Calculated properties

We ran r2SCAN meta-GGA on orthorhombic NpRhCd$_2$O$_8$ (Cmmm, #65) and found that its sizes of spin moments (with spin-orbit coupling, Rh) is 0.74 μB.
When a monoclinic Sn$_3$In$_2$S$_7$(2 0 1) slab (P2$_1$/m, #11) is calculated with r2SCAN+rVV10 (remark: may be polar), the surface energy is 0.5 J/m2.
We ran SCAN on tetragonal LaB$_2$C$_2$ (P4/mbm, #127) and found that its energy of formation is -0.6 eV/atom.
We ran r2SCAN+rVV10 on monoclinic CdSn$_2$O$_2$Cl$_2$ (C2/m, #12) and found that its lowest optical phonon at the zone centre (negative if imaginary) is 57.81 cm⁻¹.
When glassy Zr$_{0.67}$Hf$_{0.25}$Si$_{0.08}$O$_2$ is calculated with r2SCAN+rVV10 (remark: a learned potential made the glass; this method failed its lab check; its conductivities tend to be low), the Allen-Feldman thermal conductivity (600 K) is 1.11 W/(m K).
When tetragonal Zn$_3$CdS$_4$ (P$\bar{4}$m2, #115) is calculated with r2SCAN meta-GGA, the volume is 21 Å³/atom.
When Cs3SbSe4 (Pnma) is calculated with r2SCAN+rVV10, the nearest neighbours (Sb–Se) is 2.48 Å and the nearest neighbours (Cs–Se) is 3.48 Å.
When tetragonal Ga$_5$RhY (P4/mmm, #123) is calculated with r2SCAN meta-GGA, the electrons per atom (filled shells, Ga 4p) is 1.9 and the band centre from the Fermi level (filled shells, Ga 4p) is -3.64 eV.
We ran r2SCAN meta-GGA on cubic Ga$_7$Ca$_{11}$ (Fm$\bar{3}$m, #225) and found that its bulk modulus is 36 GPa.
We ran r2SCAN+U+rVV10 on triclinic MnCuNa$_2$Br$_6$ (P1, #1) and found that its energy above hull is 50 meV/atom and its density is 3.88 g/cm³.
When tellurium dissolved at low concentration in delta-niobium(III) nitride is calculated with r2SCAN meta-GGA (remark: it replaces N), the heat of solution at saturation is 6.49 eV and the change of volume is 23.5 Å³ per solute atom.
We ran r2SCAN+rVV10 with HSE06 band edges on 1L-Sb$_2$Te$_2$Se/1L-Bi$_2$Te$_2$Se and found that its electron barrier from the lower sheet into the upper is 0.546 eV.
When orthorhombic VLiCs$_2$S$_4$ (Fddd, #70) is calculated with HSE06 hybrid DFT, the calculated least direct gap is 2.62 eV and the calculated band gap with spin-orbit coupling is 2.62 eV.
We ran r2SCAN meta-GGA on SmCo2Si2 (I4/mmm) and found that its interband ε2 (0.5 eV) is 49, its interband ε2 (0.75 eV) is 40, its interband ε2 (1 eV) is 26, its interband ε2 (1.25 eV) is 18, its interband ε2 (1.5 eV) is 16 and its interband ε2 (2 eV) is 12.
When tetragonal Ga$_2$Ag$_6$Ba (P4/mmm, #123) is calculated with r2SCAN meta-GGA, the colour CIELAB (L*) is 87, the colour CIELAB (a*) is 0.00, the colour CIELAB (b*) is 3 and the colour CIELAB (C*) is 3.
We ran HSE06 hybrid DFT on monoclinic Ti$_5$Mn$_3$O$_{16}$ (Cm, #8) and found that its sizes of the largest moments within atomic spheres (Mn) is 2.65 μB.
We ran r2SCAN meta-GGA on orthorhombic ZnHf (Cmcm, #63) and found that its states at the Fermi level per eV per atom of its element (Hf 5d) is 1.18 and its states at the Fermi level per eV per atom of its element (Zn 3d) is 0.028.
When tetragonal CoFeMn$_{14}$ (P4/mmm, #123) is calculated with r2SCAN meta-GGA, the shear modulus is 57.4 GPa, the Young's modulus is 136 GPa, the Poisson ratio is 0.18, the density is 6.67 g/cm³, the hydrostatic bulk modulus is 71.1 GPa and the universal anisotropy index is 2.2.
We ran DFT (PBEsol) on monoclinic RuNb$_3$CN$_3$ (Pm, #6) and found that its energy of formation is -0.7 eV/atom.
When monoclinic CrMgP$_2$O$_7$ (C2, #5) is calculated with r2SCAN+U, the energy above hull is 25 meV/atom and the density is 3.43 g/cm³.
We ran r2SCAN meta-GGA on Sr2Ca3P4 (P21/c) and found that its elastic constant (C44) is 37.8 GPa, its elastic constant (C55) is 35.7 GPa, its elastic constant (C66) is 33.9 GPa, its elastic constant (C15) is 7.1 GPa, its elastic constant (C25) is 1.7 GPa and its elastic constant (C35) is 0.9 GPa.
We ran r2SCAN+rVV10 with HSE06 band edges on P63/mmc Na3As(0001) on P-3m1 CaCd2As2(0001) and found that its valence offset (film less substrate) is -0.75 eV and its conduction offset (film less substrate) is -0.94 eV.
We ran r2SCAN+rVV10 with HSE06 band edges on Br on Cl's site in C10Cl8 (P21/c) (site 4e at 0.47 0.5 0.16, in equilibrium with the phases into which the crystal would decompose) and found that its formation energy with Fermi level in mid gap is 1.39 eV.
When orthorhombic V$_3$C (Pnma, #62) is calculated with DFT (PBEsol), the lowest optical phonon at the zone centre (negative if imaginary) is 145.1 cm⁻¹.